First-principles data

1. Y3NiZn2Al3 in P-62m: vdW-DF-cx density of states within about 0.2 eV of the Fermi energy 0.672 states/eV per atom
2. CoHfZn in Cmcm, #63, +0.75% uniaxial strain along [100]: rMS-RPBEl density of states within about 0.2 eV of the Fermi energy 0.533 states/eV per atom, energy difference ΔE with respect to the unstrained lattice 0.301 meV per atom, uniaxial stress (tension positive) 1.265 GPa
3. CaCu$_2$Ge$_2$Y in P-3m1, #164: hybrid DFT (HSE06) density of states within about 0.2 eV of the Fermi energy 0.389 states/eV per atom, polycrystalline shear modulus in the Voigt-Reuss-Hill approximation 45.95 GPa, polycrystalline Young's modulus (Hill) 112.9 GPa, C$_{11}$ 165.4 GPa, C$_{12}$ 31.06 GPa, C$_{13}$ 48.07 GPa
4. BMn$_2$ in I4/mcm, #140, +3% biaxial strain in the (001) plane: r²SCAN+rVV10 density of states within about 0.2 eV of the Fermi energy 0.782 states/eV per atom
5. Co$_5$Cu in Cmmm, #65: HSE03 (remark: doubtful: the cells may be in different spin or electronic states, so their differences needn't come from the stated change) density of states within about 0.2 eV of the Fermi energy 0.515 states/eV per atom, near-E$_F$ spin polarization -61.63 %, maximum atom-resolved spin moment 2.067 μB
6. Ba$_2$Cd$_2$Sr in P-3m1, #164: r²SCAN+D4 density of states within about 0.2 eV of the Fermi energy 1.119 states/eV per atom
7. CaCu$_2$Sn$_2$ in C2/m, #12: AM05 density of states within about 0.2 eV of the Fermi energy 0.358 states/eV per atom
8. AuBa$_2$ in R-3m, #166: DFT (r2SCAN) density of states within about 0.2 eV of the Fermi energy 0.922 states/eV per atom, mean Fermi speed 3.849 10⁵ m/s, directionally averaged bare plasma frequency 2.922 eV, ω$_p$ (basal plane) 2.753 eV, ħω_p,c 3.234 eV, ⟨ρλ⟩ (orientational average) 24.14 10⁻¹⁶ Ω m²
9. HfIr$_2$Y in P4/mmm, #123: hybrid DFT (HSE06) density of states within about 0.2 eV of the Fermi energy 0.329 states/eV per atom, mean Fermi speed 6.056 10⁵ m/s
10. CoRh$_2$W in Ama2, #40: DFT (r2SCAN) density of states within about 0.2 eV of the Fermi energy 0.517 states/eV per atom, near-E$_F$ spin polarization -12.60 %, maximum atom-resolved spin moment 1.400 μB
11. C2 Ce1 Co1 in Cc, (010) surface plane, 7.8 Å slab: DFT (r2SCAN) density of states within about 0.2 eV of the Fermi energy 1.173 states/eV per atom
12. Ag$_3$Cu$_2$Sn in Cmmm, #65: DFT-PBEsol density of states within about 0.2 eV of the Fermi energy 0.286 states/eV per atom
13. MoNi$_2$Pt$_2$ in C2/m, #12: DFT (LDA) density of states within about 0.2 eV of the Fermi energy 0.864 states/eV per atom
14. Ge$_2$LaPtRh in P4/nmm, #129: DFT-PBEsol density of states within about 0.2 eV of the Fermi energy 0.460 states/eV per atom, polycrystalline shear modulus in the Voigt-Reuss-Hill approximation 55.26 GPa, polycrystalline Young's modulus (Hill) 147.0 GPa, C$_{11}$ 214.8 GPa, C$_{12}$ 96.16 GPa, C$_{13}$ 122.1 GPa
15. AgMgPd$_2$ in Fm-3m, #225: hybrid DFT (HSE06) density of states within about 0.2 eV of the Fermi energy 0.145 states/eV per atom
16. Co$_2$NiSi$_2$ in Pmma, #51: DFT-PBEsol density of states within about 0.2 eV of the Fermi energy 0.616 states/eV per atom
17. H$_2$HfN$_2$Ti in P4mm, #99: DFT (LDA) density of states within about 0.2 eV of the Fermi energy 0.096 states/eV per atom
18. AgAu$_6$Nb in C2/m, #12: revTPSS density of states within about 0.2 eV of the Fermi energy 0.449 states/eV per atom
19. CuInPdZr in F-43m, #216: hybrid DFT (HSE06) density of states within about 0.2 eV of the Fermi energy 0.257 states/eV per atom, mean Fermi speed 6.314 10⁵ m/s
20. Mo2N in R-3m: TPSS density of states within about 0.2 eV of the Fermi energy 0.570 states/eV per atom, mean Fermi speed 3.940 10⁵ m/s
21. Ru$_2$Si in P-62m, #189: PBEsol+SOC density of states within about 0.2 eV of the Fermi energy 0.769 states/eV per atom
22. AsNiZn in F-43m, #216: MS1 density of states within about 0.2 eV of the Fermi energy 0.384 states/eV per atom, mean Fermi speed 7.473 10⁵ m/s
23. InTi$_3$ in Pm-3m, #221: r²SCAN-L density of states within about 0.2 eV of the Fermi energy 1.094 states/eV per atom
24. AsLaNRu in P4/nmm, #129: DFT (LDA) density of states within about 0.2 eV of the Fermi energy 0.416 states/eV per atom